DFT results

Q: What does r²SCAN give for La3AlSn3 in Cmcm?
A: The surface energy of the most stable facet and termination is 0.66 J/m2.

Task: estimate the WC result for ScMnPt2 in P4/mmm (-1.2% biaxial strain in the (001) plane).
Answer: D(E) averaged from about 0.2 eV below to about 0.2 eV above E_F 0.427 states/eV per atom, avg. Fermi velocity v_F 4.234 10⁵ m/s, spin polarisation in the vicinity of the Fermi level -80.47 %, max. atomic spin moment m_s 3.434 μB, MAE (positive for easy axis) 0.445 meV per atom and magnetocrystalline anisotropy energy density (positive for an easy axis) 4.665 MJ/m³

Q: What does r²SCAN give for SrScPO in Pmc21?
A: The highest linear electro-optical (Pockels) coefficient is 6.77 pm/V, the largest EO figure of merit n³r is 79.6 pm/V and the max. EO figure of merit n³r/ε_r (ε_r parallel to the field) is 8.02 pm/V.

Task: estimate the r²SCAN result for Y4ZrRh3 in I4/mcm.
Answer: V/N 22.4 Å³/atom

Q: What does optB88-vdW give for monoclinic C8H6Te2 in P2_1/c, monoclinic (remark: doubtful)?
A: The hole eff. mass (directional harmonic avg.) is 1.350 mₑ.

Task: estimate the HSE result for monoclinic CdBe2S3 in Cc, monoclinic.
Answer: mean distance between the cadmium site and the 4 closest atoms 2.507 angstrom

Q: What does r2SCAN+rVV10 give for rhombohedral hafnium disulfide in R-3m, rhombohedral?
A: The energy separation ΔE to the next valence band is 0.00 eV.

Task: estimate the r2SCAN+rVV10 result for orthorhombic RbKAs in Pmma, orthorhombic.
Answer: μ_0M_s 0.034 T and spin polarization of the density of states at the Fermi level -100 %

Q: What does HSE give for Fr2GaAlSe4 in C2?
A: The computed band gap is 3.43 eV.

Task: estimate the r2SCAN+rVV10 result for the hexagonal Eu4OBr6(11-20) surface in P6_3mc, hexagonal (terminated by Br (out of EuBr2) over EuBr (out of EuBr2) and Eu2OBr2).
Answer: local magnetic moment of the topmost Eu atoms 6.70 μB

Q: What does r2SCAN+U give for the monoclinic manganese selenite(010) surface in P2_1/c, monoclinic (terminated by Se (out of SeO) over a half layer of Mn2O4, O (out of SeO), O, Mn, O, SeO, SeO, O, Mn, O and SeO, from the bulk band edges)?
A: The VBM depth below vacuum is 6.03 eV.

Task: estimate the rev-vdW-DF2 result for TiCl2Br2 in P2/c.
Answer: computed band gap 1.79 eV

Q: What does HSE06 + SOC give for K3BaCu7S6 in C2/m?
A: The Seebeck coefficient at zero doping and T = 600 K is -292 μV/K and the Seebeck coefficient at zero doping and T = 900 K is -214 μV/K.

Q: What does r2SCAN + SOC give for holes in kukharenkoite-(La) (Ba2La(CO3)3F)?
A: The thermoelectric power at 300 K and a carrier density of 1e+18 cm⁻³ is 610 μV/K, the thermoelectric power at 300 K and a carrier density of 1e+19 cm⁻³ is 412 μV/K, the thermoelectric power at 300 K and a carrier density of 1e+20 cm⁻³ is 214 μV/K and the thermoelectric power at 300 K and a carrier density of 1e+21 cm⁻³ is 42 μV/K.

Task: estimate the r2SCAN+rVV10 result for the 121Sb Mössbauer effect in orthorhombic CaLa4Sb5 in Immm, orthorhombic.
Answer: average isomer shift relative to InSb 0.83 mm/s

Q: What does r2SCAN with HSE06 band edges give for Li on Hg's site in HgBeS2 in I-42d?
A: The number of unpaired electrons (q = 0) is 1 and the number of unpaired electrons (q = -1) is 0.00.

Task: estimate the GGA-PBEsol result for hexagonal U2Ni3Al in P6_3/mmc, hexagonal (uniaxial strain ε = +1.6% along [11-20]).
Answer: ⟨ε_⊥⟩ -0.484 %

Q: What does r2SCAN with HSE06 band edges give for Mg on Cu's site in CuAlS2 in P-4m2 (remark: further charges may be stable)?
A: The trap level E_t − E_v (+1/-1) is 2.66 eV and the trap depth E_c − E_t (+1/-1) is 0.09 eV.

Task: estimate the r2SCAN+rVV10 result for tetragonal Ra2ZrSe4 in I4/mmm, tetragonal.
Answer: ⟨q_Bader⟩(Ra) 1.53 e, ⟨q_Bader⟩(Zr) 2.06 e and ⟨q_Bader⟩(Se) -1.28 e

Task: estimate the HSE result for tetragonal Ge3O4 in P4_2/mbc, tetragonal.
Answer: electronic part of the relative permittivity (ε_el) 4.63, index of refraction 2.15, birefringence δ 0.049, sub-bandgap reflectance 0.134 and electronic contribution to the polarizability 11.9 Å³ per formula unit

Q: What does SevenNet-0 (machine-learned potential) give for orthorhombic Cu5Ge in Cmmm, orthorhombic (in the Cu5Si lattice) (remark: without LO-TO splitting)?
A: The ω_max(Γ) is 227 cm-1.

Q: What does r2SCAN+rVV10 give for monoclinic RbY5Po8 in C2/m, monoclinic?
A: The per-atom electron population of the occupied Rb(4p) states is 6.0, the occupied Rb 4p band centre relative to the VBM is -12.08 eV, the per-atom electron population of the occupied Y(4d) states is 1.8, the occupied Y 4d band centre relative to the VBM is -2.28 eV, the per-atom electron population of the occupied Po(6p) states is 4.6 and the occupied Po 6p band centre relative to the VBM is -2.01 eV.

Q: What does r²SCAN give for a neutral vanadium vacancy (Vac_V) in triclinic V7S8 in P-1, triclinic (Wyckoff 1a, (x, y, z) = (0, 0, 0), V-rich chemical potentials)?
A: The defect formation enthalpy ΔH_f is 1.70 eV.

Task: estimate the r²SCAN result for Y2IrAg in Fm-3m.
Answer: compression modulus 105 GPa

Task: estimate the r2SCAN+U result for rhombohedral ZnMnF6 in R-3, rhombohedral.
Answer: electron DOS effective mass 4.1 mₑ, conduction-band effective DOS at 300 K 2.1e+20 cm^-3, ΔE to next CB (same spin) 0.41 eV, energy separation to the opposite-spin conduction band minimum 0.97 eV, hole eff. mass 11 mₑ and hole DOS effective mass 12 mₑ

Task: estimate the r2SCAN+U result for trigonal NiIrTeO6 in P-31c, trigonal (temperature: 300 K).
Answer: wavenumber below which vibrational modes carry 50% of the heat current 64 cm-1 and wavenumber below which vibrational modes carry 90% of the heat current 154 cm-1

Q: What does r2SCAN+rVV10 give for amorphous ZrO2/Al2O3-doped SiO2 (15.7 mol% ZrO2 and 4.7 mol% Al2O3) (remark: a learned potential made the glass; the cells have voids)?
A: The density is 2.66 g/cm³.

Task: estimate the r2SCAN+rVV10 result for C12H12BiBr3N2 in P-1.
Answer: C11 47.8 GPa, C12 29.8 GPa, C13 2.3 GPa, C22 41.2 GPa, C23 6.6 GPa and C33 15.0 GPa

Q: What does r2SCAN+rVV10 give for a neutral calcium vacancy (VCa) in orthorhombic Ca3In2As4 in Pnnm, orthorhombic (4g (0.28, 0.2, 0), calcium-rich growth)?
A: The unrelaxed defect formation energy is 4.38 eV and the change in net magnetisation is 0.0 μB.

Q: What does a learned potential, on a structure that it relaxed and DFT didn't give for Y2Mo3Si4 in P21/c (partner: Cu(111), face: (1 0 0))?
A: The adhesion work with the copper (111) surface predicted by a machine-learned interatomic potential on its own optimized geometry, without DFT optimization is 2.81 J/m2, the W_ad/W_coh with Cu(111) (MLIP energies and geometry, not DFT-relaxed) is 0.79 and the interface energy with Cu(111) from a machine-learned potential (structure relaxed with that potential, not DFT) is 0.90 J/m2.

Task: estimate the r2SCAN+rVV10 result for monoclinic AgSnSe in P2_1/c, monoclinic.
Answer: ħω_p 2.95 eV, √⟨v_F²⟩ 7.21 ×10⁵ m/s, λ × ρ_0 42.3 ×10⁻¹⁶ Ω m², minimum plasma frequency 1.34 eV, largest principal plasma frequency 4.23 eV and best-axis ρλ 21.4 ×10⁻¹⁶ Ω m²

Task: estimate the r²SCAN result for cubic Sc3NbO in Pm-3m, cubic.
Answer: D(E) averaged from about 0.2 eV below to about 0.2 eV above E_F 1.183 states/eV per atom, free-carrier plasma energy averaged over all directions 3.709 eV and direction-averaged ρλ 9.953 10⁻¹⁶ Ω m²